Calculated properties

When PtCu4 in I4/m is calculated with r2SCAN meta-GGA, the volume of the conventional unit cell is 123.3 Å³ and the number of atoms in the cell is 10.
We ran DFT (PBEsol) on Zn2HgSeTe2 in I-4m2, no. 119 and found that its volume of the conventional unit cell (12 atoms) is 336.7 Å³.
When Ti3Se in R-3c, no. 167 is calculated with vdW-DF2, the volume of the conventional unit cell (hexagonal axes, 24 atoms) is 481.7 Å³ and the volume per atom is 20.07 Å³.
We ran SCAN+rVV10 on SnGe8C in R3m, no. 160 and found that its volume of the conventional unit cell (hexagonal axes) is 646.0 Å³, its number of atoms in the cell is 30 and its volume per atom is 21.53 Å³.
We ran HSE06 hybrid DFT on LiPtGa in P6_3/mmc, no. 194 and found that its volume of the conventional unit cell (6 atoms) is 87.38 Å³.
When BaCrMoTe4 in Pnma is calculated with r2SCAN meta-GGA, the volume of the conventional unit cell (Z = 4) is 826.3 Å³.
When K2CuZnSb2 in P-6m2, no. 187 is calculated with r²SCAN+rVV10, the volume of the conventional unit cell (6 atoms) is 177.9 Å³.
We ran r2SCAN meta-GGA on fergusonite lutetium orthoniobate and found that its volume of the conventional unit cell is 284.6 Å³ and its number of atoms in the cell is 24.
When Sn2GeSiO8 in Cmm2, no. 35 is calculated with PET-OMAD-S (machine-learned potential), the volume of the conventional unit cell is 247.5 Å³ and the number of atoms in the cell is 24.
When Zr6FeTeS in P-6, no. 174 is calculated with DFT (PBEsol), the volume of the conventional unit cell is 171.7 Å³ and the number of formula units Z is 1.
When NaBiSeTe in R3m is calculated with r2SCAN meta-GGA, the volume of the conventional unit cell (hexagonal axes) is 357.9 Å³ and the number of atoms in the cell is 12.
We ran DFT (PBEsol) on Ni2AsBr in P-4m2 and found that its volume of the conventional unit cell (Z = 1) is 71.33 Å³ and its volume per atom is 17.83 Å³.
We ran r2SCAN meta-GGA on La3Co2Zn2 in C2/m and found that its volume of the conventional unit cell is 336.8 Å³ and its number of atoms in the cell is 14.
We ran DFT (PBEsol) on RhPd7 in Fm-3m, no. 225 and found that its volume of the conventional unit cell (32 atoms) is 460.4 Å³ and its volume per atom is 14.39 Å³.
When GaBN2 in Aem2, no. 39 is calculated with r²SCAN+rVV10, the volume of the conventional unit cell is 170.4 Å³ and the number of atoms in the cell is 16.
We ran vdW-DF-cx on Ba2TiCuN in P4/mmm, no. 123 and found that its volume of the conventional unit cell (Z = 1) is 127.6 Å³.
We ran r²SCAN+rVV10 on Rb4BiPu3Se8 in R-3m, no. 166 and found that its volume of the conventional unit cell (hexagonal axes) is 1522 Å³ and its number of atoms in the cell is 48.
When W4Nb5 in P-3m1 is calculated with HSE06 hybrid DFT, the volume of the conventional unit cell is 151.0 Å³ and the number of atoms in the cell is 9.
We ran HSE06 hybrid DFT on Hg4SiGe3Te4 in P3m1, no. 156 and found that its volume of the conventional unit cell is 346.4 Å³, its number of atoms in the cell is 12 and its volume per atom is 28.87 Å³.
When half-Heusler TaFeSb is calculated with r2SCAN meta-GGA, the volume of the conventional unit cell (12 atoms) is 206.8 Å³ and the volume per atom is 17.23 Å³.
We ran r2SCAN meta-GGA on La2Pd5Zn5 in Pmmm and found that its volume of the conventional unit cell (Z = 1) is 217.0 Å³ and its volume per atom is 18.08 Å³.
We ran SevenNet-l3i5 (machine-learned potential) on CaSn in Cmcm and found that its volume of the conventional unit cell is 246.4 Å³, its number of atoms in the cell is 8 and its volume per atom is 30.80 Å³.
We ran DFT (PBEsol) on BP in P42/mnm and found that its volume of the conventional unit cell is 97.61 Å³ and its number of formula units Z is 4.
We ran DFT (PBEsol) on ScInGaAlAs4 in Pm, no. 6 and found that its volume of the conventional unit cell is 202.9 Å³, its number of atoms in the cell is 8 and its volume per atom is 25.36 Å³.
When Al15Ti8SbO40 in Pm, no. 6 is calculated with HSE06 hybrid DFT, the volume of the conventional unit cell (64 atoms) is 668.2 Å³ and the volume per atom is 10.44 Å³.
We ran MACE-MPA-0+D3(BJ) (machine-learned potential) on Zn2CdS3 in Cmc2_1, no. 36 and found that its volume of the conventional unit cell is 509.5 Å³ and its number of formula units Z is 4.
When zinc-blende SiGe in F-43m is calculated with rSCAN, the volume of the conventional unit cell is 171.2 Å³ and the number of formula units Z is 4.
When beta-Ga2O3 in C2/m is calculated with rVV10, the volume of the conventional unit cell (Z = 4) is 222.0 Å³.
When RuRhInSn in F-43m is calculated with rev-vdW-DF2, the volume of the conventional unit cell is 266.5 Å³ and the number of formula units Z is 4.
We ran r2SCAN meta-GGA on CaZn2N2 in P-3m1 and found that its volume of the conventional unit cell is 61.25 Å³ and its number of formula units Z is 1.
We ran r2SCAN meta-GGA on Mg14ZnAl in Amm2, no. 38 and found that its volume of the conventional unit cell (32 atoms) is 686.7 Å³ and its volume per atom is 21.46 Å³.
We ran r²SCAN+rVV10 on FeRu in P4/mmm, no. 123 (remark: doubtful) and found that its volume of the conventional unit cell is 23.55 Å³ and its number of atoms in the cell is 2.